Computed values

[r2SCAN+U] OsCuNaO5 (C2/c): mean atoms-in-molecules (AIM) charge on Na = 0.91 e, mean atoms-in-molecules (AIM) charge on Cu = 1.07 e, mean atoms-in-molecules (AIM) charge on Os = 2.87 e, mean atoms-in-molecules (AIM) charge on O = -0.97 e
[r2SCAN meta-GGA] Ga3Pt2PdSc3 (P-62m): mean atoms-in-molecules (AIM) charge on Sc = 1.64 e, mean atoms-in-molecules (AIM) charge on Pd = -1.14 e, mean atoms-in-molecules (AIM) charge on Pt = -1.84 e, mean atoms-in-molecules (AIM) charge on Ga = -0.04 e
[r2SCAN meta-GGA] Rh4Nd4Ge3 (C2/c): mean atoms-in-molecules (AIM) charge on Nd = 1.46 e, mean atoms-in-molecules (AIM) charge on Rh = -1.07 e, mean atoms-in-molecules (AIM) charge on Ge = -0.52 e
[r2SCAN meta-GGA] La6IrPt5 (C2/m): mean atoms-in-molecules (AIM) charge on La = 1.54 e, mean atoms-in-molecules (AIM) charge on Ir = -1.73 e, mean atoms-in-molecules (AIM) charge on Pt = -1.50 e
[r2SCAN+rVV10] Mg2IBr3 (P-3m1): mean atoms-in-molecules (AIM) charge on Mg = 1.70 e, mean atoms-in-molecules (AIM) charge on I = -0.81 e, mean atoms-in-molecules (AIM) charge on Br = -0.87 e
[r2SCAN+U] KPu4Cl12 (Im-3): mean atoms-in-molecules (AIM) charge on K = 0.90 e, mean atoms-in-molecules (AIM) charge on Pu = 1.98 e, mean atoms-in-molecules (AIM) charge on Cl = -0.74 e
[r2SCAN meta-GGA] Pt2Rh5Ru2 (P-1): mean atoms-in-molecules (AIM) charge on Ru = 0.27 e, mean atoms-in-molecules (AIM) charge on Rh = 0.03 e, mean atoms-in-molecules (AIM) charge on Pt = -0.35 e
[r2SCAN meta-GGA] PdPt3Si4 (Pm): mean atoms-in-molecules (AIM) charge on Pd = -0.55 e, mean atoms-in-molecules (AIM) charge on Pt = -1.18 e, mean atoms-in-molecules (AIM) charge on Si = 1.02 e
[r2SCAN+rVV10] lithium bicarbonate (P-1): mean atoms-in-molecules (AIM) charge on Li = 0.91 e, mean atoms-in-molecules (AIM) charge on H = 0.67 e, mean atoms-in-molecules (AIM) charge on C = 2.38 e, mean atoms-in-molecules (AIM) charge on O = -1.32 e
[r2SCAN meta-GGA] BaSr2Ga (Cmcm): mean atoms-in-molecules (AIM) charge on Ba = 0.87 e, mean atoms-in-molecules (AIM) charge on Sr = 0.91 e, mean atoms-in-molecules (AIM) charge on Ga = -2.69 e
[r2SCAN meta-GGA] La3Ir7Ga2 (R-3m): mean atoms-in-molecules (AIM) charge on La = 1.54 e, mean atoms-in-molecules (AIM) charge on Ir = -0.81 e, mean atoms-in-molecules (AIM) charge on Ga = 0.52 e
[r2SCAN meta-GGA] RhRu3 (P-6m2): mean atoms-in-molecules (AIM) charge on Ru = 0.04 e, mean atoms-in-molecules (AIM) charge on Rh = -0.13 e
[r2SCAN+rVV10] K2Ni3Te4 (Fmmm): mean atoms-in-molecules (AIM) charge on K = 0.80 e, mean atoms-in-molecules (AIM) charge on Ni = 0.03 e, mean atoms-in-molecules (AIM) charge on Te = -0.42 e
[r2SCAN meta-GGA] Cu4LaGeP2 (P4/nmm): mean atoms-in-molecules (AIM) charge on La = 1.53 e, mean atoms-in-molecules (AIM) charge on Cu = 0.11 e, mean atoms-in-molecules (AIM) charge on Ge = -0.32 e, mean atoms-in-molecules (AIM) charge on P = -0.83 e
[r2SCAN meta-GGA] Zr3YF15 (P-1): mean atoms-in-molecules (AIM) charge on Y = 2.45 e, mean atoms-in-molecules (AIM) charge on Zr = 2.93 e, mean atoms-in-molecules (AIM) charge on F = -0.75 e
[r2SCAN meta-GGA] LaMnRu (Imma): mean atoms-in-molecules (AIM) charge on La = 1.07 e, mean atoms-in-molecules (AIM) charge on Mn = 0.17 e, mean atoms-in-molecules (AIM) charge on Ru = -1.24 e
[r2SCAN meta-GGA] BaTeO4 (I41/a): mean atoms-in-molecules (AIM) charge on Ba = 1.69 e, mean atoms-in-molecules (AIM) charge on Te = 3.21 e, mean atoms-in-molecules (AIM) charge on O = -1.23 e
[r2SCAN+U] PuRb2Br6 (Fm-3m): mean atoms-in-molecules (AIM) charge on Rb = 0.89 e, mean atoms-in-molecules (AIM) charge on Pu = 2.08 e, mean atoms-in-molecules (AIM) charge on Br = -0.64 e
[r2SCAN+rVV10] HgInGaCl4 (C2/m): mean atoms-in-molecules (AIM) charge on Hg = 0.03 e, mean atoms-in-molecules (AIM) charge on In = 0.82 e, mean atoms-in-molecules (AIM) charge on Ga = 1.65 e, mean atoms-in-molecules (AIM) charge on Cl = -0.63 e
[r2SCAN meta-GGA] ZnMg3Ca2 (P6_3/mmc): mean atoms-in-molecules (AIM) charge on Ca = 1.25 e, mean atoms-in-molecules (AIM) charge on Mg = 0.13 e, mean atoms-in-molecules (AIM) charge on Zn = -2.87 e
[r2SCAN meta-GGA] NiErGe3 (Cmmm): mean atoms-in-molecules (AIM) charge on Er = 1.62 e, mean atoms-in-molecules (AIM) charge on Ni = -0.56 e, mean atoms-in-molecules (AIM) charge on Ge = -0.35 e
[r2SCAN+rVV10] CH10AlFN2O6P2 (Cmcm): mean atoms-in-molecules (AIM) charge on N = -1.24 e, mean atoms-in-molecules (AIM) charge on H = 0.43 e, mean atoms-in-molecules (AIM) charge on Al = 2.62 e, mean atoms-in-molecules (AIM) charge on C = -1.33 e, mean atoms-in-molecules (AIM) charge on P = 3.68 e, mean atoms-in-molecules (AIM) charge on O = -1.59 e
[r2SCAN meta-GGA] CrIr2 (Pnma): mean atoms-in-molecules (AIM) charge on Cr = 1.01 e, mean atoms-in-molecules (AIM) charge on Ir = -0.50 e
[r2SCAN+U+rVV10] GdBiCuO4 (I4mm): mean atoms-in-molecules (AIM) charge on Gd = 2.17 e, mean atoms-in-molecules (AIM) charge on Bi = 1.91 e, mean atoms-in-molecules (AIM) charge on Cu = 1.06 e, mean atoms-in-molecules (AIM) charge on O = -1.29 e